Simulation summary

r²SCAN+rVV10 predicts that orthorhombic MoO3 (100) with a trigonal CaMg2N2 (0001) overlayer has an ideal work of separation (W_sep) of 1.11 J/m2, a shortest interfacial contact distance of 2.05 Å and an interfacial dipole energy of -3.15 eV.
r²SCAN+rVV10 gives rhombohedral SmSI (0001) with a cubic Pt (111) overlayer (remark: this method failed a lab check: work of separation) an ideal work of separation (W_sep) of 0.512 J/m2.
r²SCAN+rVV10 predicts that tetragonal Sr4As2O (001) with a tetragonal Ca4Bi2O (001) overlayer, lattice match 2 has an ideal work of separation (W_sep) of 0.493 J/m2, a shortest interfacial contact distance of 2.93 Å and an interfacial dipole energy of 0.841 eV.
r²SCAN+rVV10 predicts that cubic AlAs (110) with a cubic Mo3Si (110) overlayer (remark: this method failed a lab check: work of separation) has an ideal work of separation (W_sep) of 3.02 J/m2.
r²SCAN+rVV10 gives Ca(111) on KBr(001) (rock salt structure) (remark: this method failed a lab check: a work of adhesion's change between two substrates) a separation work of 0.24 J/m2, an adhesion work (no more than twice the surface energy of the metal) of 0.24 J/m2 and a contact angle θ of 125 degrees.
r²SCAN+rVV10 predicts that hexagonal Zr5Si3 (10-10) with a tetragonal IrO2 (100) overlayer has an ideal work of separation (W_sep) of 7.00 J/m2, a shortest interfacial contact distance of 1.70 Å and a contact potential difference Φ(IrO2) − Φ(Zr5Si3) of 2.54 eV.
r²SCAN+rVV10 gives cubic Mg2Ge (110) with a cubic ScPtSb (110) overlayer an ideal work of separation (W_sep) of 2.01 J/m2, a shortest interfacial contact distance of 2.66 Å and an interfacial dipole energy of 0.433 eV.
r²SCAN+rVV10 gives cubic ScNiSb (110) with a cubic Xe (110) overlayer an ideal work of separation (W_sep) of 0.294 J/m2, a shortest interfacial contact distance of 3.15 Å and an interfacial dipole energy of -1.17 eV.